r²SCAN+rVV10 predicts that Mn$_{2}$CrTe$_{6}$ (manganese chromium telluride) (space group P-31m, no. 162) has an E above hull of 0.0 meV atom⁻¹, a cohesive energy (E$_{coh}$) of 3.27 eV per atom, a DOS at E$_{F}$ of 0.26 per eV per atom, a band value of the electronic specific heat coefficient of 5.49 mJ/(mol K²), a ρ of 6.48 g/cm3 and a ΔE$_{f}$ with SOC of -0.413 eV per atom.
DFT (r2SCAN) predicts that intermetallic YPt$_{5}$Al$_{2}$ (space group I4/mmm, no. 139) has an E above hull of 0.0 meV atom⁻¹, a cohesive energy (E$_{coh}$) of 6.10 eV per atom, a DOS at E$_{F}$ of 0.20 per eV per atom, a band value of the electronic specific heat coefficient of 3.68 mJ/(mol K²), a ρ of 14.7 g/cm3 and a ΔE$_{f}$ with SOC of -1.098 eV per atom.
r²SCAN+rVV10 gives Ba$_{6}$As$_{2}$NS (space group P2$_{1}$/c, no. 14) an E above hull of 66 meV atom⁻¹, a cohesive energy (E$_{coh}$) of 4.04 eV per atom, a DOS at E$_{F}$ of 0.29 per eV per atom, a band value of the electronic specific heat coefficient of 6.7 mJ/(mol K²) and a ρ of 4.96 g/cm3.
r²SCAN+U predicts that ZnV$_{2}$O$_{4}$ (zinc vanadium oxide) (space group I4$_{1}$/a, no. 88) has a constant-volume heat capacity (Cv, 50 K) of 11.9 J/(mol K), a constant-volume heat capacity (Cv, 100 K) of 42.7 J/(mol K), a constant-volume heat capacity (Cv, 200 K) of 99.4 J/(mol K), a constant-volume heat capacity (Cv, 298 K) of 130.9 J/(mol K), a constant-volume heat capacity (Cv, 600 K) of 161.7 J/(mol K) and a constant-volume heat capacity (Cv, 1000 K) of 169.4 J/(mol K).
PBEsol+DMFT predicts that B2 CoGa (space group Pm-3m) has an electronic specific heat coefficient of 3.744 mJ/(mol K²).
DFT (r2SCAN) gives CaMgS2 (space group R-3m) an absolute entropy at 298.15 K of 105.36 J/(mol K).
r²SCAN, harmonic predicts that MgInF$_{5}$ (magnesium indium fluoride) (space group C2/c, no. 15) has a first phonon band gap edge ratio from r2SCAN (upper/lower, 1 when there is no gap) of 1, a zero-point energy (r2SCAN) of 53.2 meV atom⁻¹ and a S$_{vib}$(298 K, r2SCAN) of 167.3 J/(mol K).
PBEsol+DMFT gives intermetallic Ta$_{2}$Nb$_{7}$ (space group C2/m, no. 12) an electronic specific heat coefficient of 33.633 mJ/(mol K²).